Computed values

BaY4Si5O17 (P2_1/m), vacant Ba site by r2SCAN with HSE06 band edges → full width at half maximum of the emission band at 300 K for electron capture at charge -1 0.79 eV
Ba3(VO)2(PO4)4 (P-1), F on the O site, site multiplicity 2, Wyckoff letter i, coordinates 0.27, 0.69, 0.98 by r2SCAN with HSE06 band edges (remark: further charges may be stable) → photoluminescence linewidth at 300 K for recombination of a valence-band hole with the defect in charge state 0 0.68 eV
K2AgSbS4 (Pnn2), vacant K site, Wyckoff position 2b at (0, 0.5, 0.34) by r2SCAN+rVV10 with HSE06 band edges (remark: further charges may be stable) → full width at half maximum of the emission band at 300 K for electron capture at charge 0 0.37 eV
BaAl2Sb2O7 (R32), Sb on Al's site by r2SCAN with HSE06 band edges (remark: further charges may be stable) → full width at half maximum of the emission band at 300 K for electron capture at charge +1 0.68 eV